| compound | symmetry | case | functional | remark | result | measured |
|---|---|---|---|---|---|---|
| β-SrCN2 | R-3m | - | HSE06 | - | E_f -0.86 eV per atom | SrCN2 (phase not stated): formation enthalpy = -72.5 kcal/mol (298 K) |
| SbOCl3 | No. 12 | - | r²SCAN+D3(BJ) | - | E_f -1.00 eV per atom | - |
| ZnSnSb1.25As0.75 | I-42d | random alloy | HSE06 | - | theoretical VBM–CBM gap 0.34 eV | - |
| LiScPtSi | No. 216 | - | r²SCAN shifted to the HSE06 gap | - | static refractive index n(0) 3.84; electronic contribution to the dielectric constant 14.8; index of refraction at 589 nm 5.46; photon energy hν at the 1 per micron onset of direct absorption 2.02 eV; theoretical offset of the absorption onset above the band gap 0.46 eV; photon energy hν at the 10 per micron onset of direct absorption 2.04 eV | - |
| YSi on ZnO(0001) | - | - | r²SCAN | - | interfacial energy σ -4.61 J/m^2 | - |
| amorphous Ni42W35B15P8 | - | - | r²SCAN | a learned potential made the glass; this method failed its lab check | thermal conductivity (electronic + lattice) at 300 K 4.79 W/(m K); electronic contribution to the thermal conductivity at 300 K 4.25 W/(m K); phonon thermal conductivity at 300 K 0.55 W/(m K) | - |
| amorphous As18Ge15Se67 | - | - | r²SCAN+rVV10 | a learned potential made the glass | dens. 4.287 g cm⁻³; Young's modulus of elasticity 14.224 GPa; ⟨CN⟩ 2.487; bond length (mean) 2.398 angstrom; formation energy -0.112 eV per atom | - |
| Sr5Ti2N6 | No. 15 | Tm_Sr, 8f site at (0.16, 0.38, 0.72), most favorable growth conditions for the defect | r²SCAN with HSE06 band edges | further charges may be stable | ΔE_f(q = +1) with the Fermi energy at the VBM -0.83 eV; ΔE_f(q = 0) with the Fermi energy at the VBM 1.39 eV | - |
| MnCoRhSb | No. 216 | - | r²SCAN | - | Mn 3d partial density of states at the Fermi level per eV per Mn atom 0.096; Co 3d partial density of states at the Fermi level per eV per Co atom 0.10; Rh 4d partial density of states at the Fermi level per eV per Rh atom 0.21; Sb 5s partial density of states at the Fermi level per eV per Sb atom 0.044; Sb 5p partial density of states at the Fermi level per eV per Sb atom 0.20 | - |
| Ag2HgGeTe4 | I-4 | - | HSE06 | - | theoretical VBM–CBM gap 0.52 eV | - |
| K2Li2CeSe4 | C2/m | - | r²SCAN+rVV10 | - | mean Bader effective charge Q_B of K 0.81 e; mean Bader effective charge Q_B of Li 0.87 e; mean Bader effective charge Q_B of Ce 1.84 e; mean Bader effective charge Q_B of Se -1.30 e | - |
| FePd6Au | No. 123 | - | r²SCAN + spin-orbit coupling | - | spin contribution to the magnetization 0.51 T | - |